Computed values

compound, symmetry, case, method, result
Pd2ZnIn, P4/mmm, -, r2SCAN, interband imaginary permittivity ε″ at 0.5 eV 60; interband imaginary permittivity ε″ at 0.75 eV 17; interband imaginary permittivity ε″ at 1 eV 7.4; interband imaginary permittivity ε″ at 1.25 eV 4.1; interband imaginary permittivity ε″ at 1.5 eV 3.2; interband imaginary permittivity ε″ at 2 eV 5.8
Zn2PdO3, P-4m2, temperature: 300, r2SCAN, "κ_L along c at 300 K (r2SCAN-BTE) 18.46 W/(m K); κ_L(isotopically pure)/κ_L(natural) − 1 (r2SCAN, 300 K) 8.4 %"
La7Fe4C9, C2/m, -, r2SCAN, K_0 93 GPa
TaMnGe, P-62m, -, r2SCAN, magnetization M 0.27 μ_B/atom